First-principles data

Q: What does r²SCAN give for AgPtPS2 (No. 36)?
A: The maximum e33 over all directions is 0.37 C m⁻², the magnitude of dh is 0.2 pC/N, the square of the maximum thickness-mode electromechanical coupling factor is 0.4 % and the largest thin-film piezoelectric coefficient e31,f is 0.69 C m⁻².

Q: What does r2SCAN+rVV10 give for amorphous Si19.7Al11.3Zr4.2O64.8 (remark: a learned potential made the glass)?
A: The electronic contribution to the dielectric constant is 2.54 and the εs is 6.22.

Task: estimate the r²SCAN result for SrY5Mg6 (No. 71).
Answer: elastic constant C11 84.6 GPa, elastic constant C12 31.6 GPa, elastic constant C13 2.1 GPa, elastic constant C22 53.9 GPa, elastic constant C23 33.5 GPa and elastic constant C33 80.5 GPa

Task: estimate the r2SCAN with spin–orbit coupling result for holes in the valence band of Nb2Co2GaSb (No. 122) (remark: The undoped crystal's own electrons and holes change the coefficient by 10 μV/K or more up to 10¹⁹ per cm³ at 900 K, and the second set's often at heavier doping and lower temperature too. Those values hang on the gap, and on giving electrons and holes the same relaxation time. HSE06 gives these bands a gap of 1.22 eV).
Answer: thermopower S with 1e+18 carriers/cm³ at 300 K 504 μV K⁻¹, thermopower S with 1e+19 carriers/cm³ at 300 K 311 μV K⁻¹, thermopower S with 1e+20 carriers/cm³ at 300 K 147 μV K⁻¹ and thermopower S with 1e+21 carriers/cm³ at 300 K 105 μV K⁻¹

Q: What does r²SCAN give for DyNiGa (No. 62)?
A: The elastic constant C11 is 142 GPa, the elastic constant C12 is 48.4 GPa, the elastic constant C13 is 78.6 GPa, the elastic constant C22 is 171 GPa, the elastic constant C23 is 103 GPa and the elastic constant C33 is 140 GPa.

Q: What does r2SCAN+rVV10 give for Cs4TeClF (P21/m)?
A: The zz component of the F electric-field-gradient tensor in its principal axis system is -0.85 ×10²¹ V/m² and the EFG asymmetry (F) is 0.58.

Q: What does r²SCAN give for Ca2In on 6H-SiC(0001)?
A: The interfacial energy γ is 1.37 J m⁻².

Task: estimate the HSE06 with spin–orbit coupling result for Ca3SiO (No. 74).
Answer: intrinsic Seebeck coefficient along the c axis at 300 K -132 μV K⁻¹, intrinsic Seebeck coefficient along the c axis at 600 K 10 μV K⁻¹ and intrinsic Seebeck coefficient along the c axis at 900 K 36 μV K⁻¹

Task: estimate the r2SCAN+rVV10 result for Ba4Bi2O (I4mm).
Answer: highest lattice vibrational frequency 335 1/cm, frequency of the highest longitudinal optical (LO) mode at the Γ point 244 1/cm, mean phonon frequency 97 1/cm, Debye temperature from the mean lattice vibrational frequency 187 K, widest phononic band gap 36 1/cm and zero-point energy correction 18.1 meV/atom

Q: What does r²SCAN give for Y3ScS6 (Pnnm)?
A: The bulk elastic modulus is 85 GPa.

Task: estimate the r²SCAN result for Ru2CoCu5 (No. 156).
Answer: electronic density of states near the Fermi level (within about 0.2 eV) 0.621 states/eV per atom, spin polarisation of the electronic states near the Fermi level 7.97 % and highest spin moment of any atom 1.894 μ_B

Q: What does r²SCAN give for RbTaWO6 (Ima2)?
A: The cV(298 K) is 0.315 kJ/(kg K).

Q: What does r²SCAN give for FrLuF4 (C2/c)?
A: The E above hull is 72 meV/atom, the density ρ is 5.92 g cm⁻³ and the formation enthalpy with spin-orbit coupling is -3.825 eV/atom.

Task: estimate the r²SCAN result for CaLa2Zn2 (No. 63).
Answer: absorption cross section per unit volume of a small sphere in water from 400 to 700 nm 22 μm²/μm³ and absorption cross section per unit volume of a small sphere in water from 700 to 1350 nm 4.6 μm²/μm³

Task: estimate the r²SCAN result for Mg6NiAg5 (No. 71).
Answer: average Mg Bader charge 1.55 e, average Ni Bader charge -1.82 e and average Ag Bader charge -1.50 e

Task: estimate the r2SCAN+rVV10 result for TlAgThCl6 (No. 163).
Answer: valence-band hole effective mass within the ab plane 2.1 mₑ and hole effective mass along c 2.1 mₑ

Q: What does r²SCAN give for K2NiF4-type Ba2SnO4?
A: The formation energy per atom is -2.6 eV/atom.

Q: What does r²SCAN give for tetragonal Mn2NiGa (I-4m2)?
A: The density ρ is 7.72 g cm⁻³.

Q: What does r2SCAN with spin–orbit coupling give for electrons in LiNdGe (P-62m) (remark: The undoped crystal's own electrons and holes change the coefficient by 10 μV/K or more up to 10¹⁹ per cm³ at 300 K, up to 10²⁰ at 600 K and up to 10²⁰ at 900 K, and the second set's often at heavier doping and lower temperature too. Those values hang on the overlap, and on giving electrons and holes the same relaxation time. r2SCAN can close a real gap. In the DFT code and without spin-orbit coupling, HSE06 gives these bands no gap)?
A: The maximum power factor per unit relaxation time (PF/τ) at 300 K is 6.0 ×10¹⁰ W/(m K² s), the maximum power factor per unit relaxation time (PF/τ) at 600 K is 11 ×10¹⁰ W/(m K² s) and the maximum power factor per unit relaxation time (PF/τ) at 900 K is 13 ×10¹⁰ W/(m K² s).

Q: What does r²SCAN give for La4NiIr3 (No. 25)?
A: The absorptive part of the interband relative permittivity at 0.5 eV is 31, the absorptive part of the interband relative permittivity at 0.75 eV is 31, the absorptive part of the interband relative permittivity at 1 eV is 32, the absorptive part of the interband relative permittivity at 1.25 eV is 34, the absorptive part of the interband relative permittivity at 1.5 eV is 32 and the absorptive part of the interband relative permittivity at 2 eV is 28.

Q: What does r²SCAN give for Pd2OF2 (No. 1)?
A: The valence-band density-of-states effective mass is 6.5 mₑ, the effective density of states at the valence band edge at 300 K is 4.2e+20 per cm³ and the valence-band separation Ev1 − Ev2 is 0.23 eV.

Q: What does BEEF-vdW give for a neutral Co vacancy in FrCoBr3 (P63/mmc) (30-atom cell) (remark: doubtful)?
A: The computed maximum gap around the Fermi energy is 0.615 eV.

Task: estimate the HSE result for PdRhIrO6 (No. 163).
Answer: computed band gap in one spin channel 1.53 eV

Task: estimate the r2SCAN+U result for K2NiO2 (I4/mmm).
Answer: modulus of rigidity 16 GPa and E-modulus 42 GPa